DFT results

tetragonal intermetallic HfPd6Zn (P4/mmm, #123) by r2SCAN meta-GGA → imaginary dielectric function ε_2 (interband only) at 3 eV 20, imaginary dielectric function ε_2 (interband only) at 5 eV 6.7
tetragonal Ni2TlSe2 (nickel thallium selenide) (I4/mmm, #139), Se_Ni^{0}, 25-atom supercell, elemental reference states by r2SCAN meta-GGA → E_f 1.41 eV